Q: What does r2SCAN meta-GGA give for monoclinic CsDyMo₂O₈ [P2/c] (for T = 600 K)?
A: The lattice thermal conductivity κL of an individual 100 nm crystallite along the a axis is 0.49 W/m·K, the b-axis lattice thermal conductivity of a single 100 nm grain is 0.82 W/m·K and the κL ∥ c (within one 100 nm grain) is 1.1 W/m·K.

Q: What does HSE06 hybrid DFT give for rhombohedral Ba₂RhPd [R3m]?
A: The lowest optical phonon frequency at Γ (imaginary shown as negative) is 46.64 cm^-1.

Task: estimate the r2SCAN meta-GGA result for rhombohedral La₈Rh₃IrAu₄ [R-3m].
Answer: shear modulus of elasticity 24.0 GPa, elastic modulus (E) 63.9 GPa, Poisson ratio 0.33, volumetric mass density 8.97 g cm⁻³, bulk modulus 63.5 GPa and universal anisotropy 0.89

Task: estimate the r2SCAN+rVV10 result for Xe(110) [Fm-3m]/AgAlTe₂(110) [I-42d].
Answer: work of separation 0.177 J m⁻², minimum interfacial distance 3.86 Å and interfacial dipole energy -0.202 eV